DFT-r2SCAN gives Au1 Mo1 Nb2 (space group #123) (remark: doubtful) a ρλ product along [001] of 8.298 10⁻¹⁶ Ω m².
DFT-PBEsol gives P1 Sc1 Zr1 (space group #129) (lattice parameters set to ScTiP values) a ρλ product along [001] of 17.84 10⁻¹⁶ Ω m².
DFT-r2SCAN gives Ge2 Nb2 Ti1 Y1 (space group #99) (lattice parameters set to YScNb<sub>2</sub>Ge<sub>2</sub> values) a ρλ product along [001] of 23.88 10⁻¹⁶ Ω m².
DFT-PBEsol predicts that Ga1 Sr1 Zn3 (space group #107) has a ρλ product along [001] of 12.37 10⁻¹⁶ Ω m².
DFT-r2SCAN gives ZnVGe (space group P4/nmm) a ρλ product along [001] of 25.24 10⁻¹⁶ Ω m².
DFT-PBEsol gives Ag1 C1 Lu2 Ru1 (space group #123) (lattice parameters set to La<sub>2</sub>RuAgC values) a ρλ product along [001] of 9.981 10⁻¹⁶ Ω m².
DFT-PBEsol gives In2 Pd1 (space group #140) a ρλ product along [001] of 13.42 10⁻¹⁶ Ω m².
DFT-r2SCAN gives Nb1 Ru2 (space group #194) a ρλ product along [001] of 9.707 10⁻¹⁶ Ω m².